Calculations on RbCrSe2 (R-3m, rhombohedral) (AFM ↑↓↑↓) with DFT (PBEsol) yield a net magnetic moment μ of 0.00 μB per atom.
With r2SCAN+rVV10, we obtain for C16H32CoN2O16P4 (P-1, triclinic) a net magnetic moment μ of 0.04 μB per atom.
Calculations on a slab model of the (11-20) surface of RbRuF6 (~8 Å thick) with HISS yield a net magnetic moment μ of 0.38 μB per atom.
Calculations on KCu2MnCl6 (C2/c) with r2SCAN+U+rVV10 yield a net magnetic moment μ of 0.40 μB per atom.
Calculations on Na2NiVF7 (Imma, orthorhombic) with r2SCAN+U yield a net magnetic moment μ of 0.00 μB per atom.
Calculations on LiVF4 (P2/c, monoclinic) with r2SCAN+U yield a net magnetic moment μ of 0.33 μB per atom.
Calculations on Hf2NbFe (P-3m1, trigonal) with r2SCAN meta-GGA (remark: the magnetic order is undecided) yield a net magnetic moment μ of 0.43 μB per atom.
Experiment gives Pd2MnSn (Fm-3m) a saturation moment per atom of 1.06 μB (L2_1). With revPBE+D3, we obtain for Heusler Pd2MnSn a net magnetic moment μ of 1.03 μB per atom.
With r2SCAN+D3(BJ), we obtain for PtV2SnS8 (P2/m, monoclinic) a net magnetic moment μ of 0.18 μB per atom.
Calculations on Li6Zr6HCl18 (P1, triclinic) with r2SCAN meta-GGA yield a net magnetic moment μ of 0.03 μB per atom.
Calculations on NaCeIn2Cl6 (C2/m) with r2SCAN+U yield a net magnetic moment μ of 0.10 μB per atom.
Calculations on BaSr2VF8 (P2/m, monoclinic) with r2SCAN+U yield a net magnetic moment μ of 0.00 μB per atom.